{"compound": "tetragonal PbTiO3", "space_group": "P4mm", "system": "+2.4% biaxial strain in the (001) plane", "method": "PBEsol", "remark": "doubtful", "c lattice constant [Å]": 4.031, "D_calc [g/cm³]": 7.984, "largest Pb–ligand distance in the first coordination shell [Å]": 2.826, "ε_zz (z normal to the (001) plane) [%]": -5.341, "expt.": "unstrained PbTiO3 (P4mm): density 7.9 g/cm³ (single crystal); unstrained PbTiO3 (tetragonal perovskite, P4mm): a = 3.902, c = 4.143 Å"}
{"compound": "TaRuRhCu", "space_group": "P4mm, tetragonal", "method": "rev-vdW-DF2", "average DOS within approximately ±0.2 eV of the Fermi level [states/eV per atom]": 0.442, "average band velocity magnitude at E_F [10⁵ m/s]": 3.897}